DFT results

| formula | space group | functional | unit cell volume (hexagonal axes) [Å³] | number of atoms in the cell | volume per atom [Å³] |
|---|---|---|---|---|---|
| Sn3Cs3SiCl13 | No. 146 | HSEsol | 2284 | 60 | 38.06 |